DFT results

r2SCAN gives 193Ir Mössbauer spectroscopy of AlIrNiTi in F-43m an Ir isomer shift δ (vs. Ir metal) of 1.39 mm/s.
r2SCAN+rVV10 gives 193Ir Mössbauer spectroscopy of Bi2IrBa6 in P21/c an Ir isomer shift δ (vs. Ir metal) of 3.37 mm/s.
r2SCAN gives 193Ir Mössbauer spectroscopy of IrMgY2O6 in R3 an Ir isomer shift δ (vs. Ir metal) of -1.07 mm/s.
r2SCAN predicts that 193Ir Mössbauer spectroscopy of Al3IrY10 in P63/mmc has an Ir isomer shift δ (vs. Ir metal) of 2.87 mm/s.
r2SCAN gives 193Ir Mössbauer spectroscopy of Ir2Rh in Immm an Ir isomer shift δ (vs. Ir metal) of 0.32 mm/s.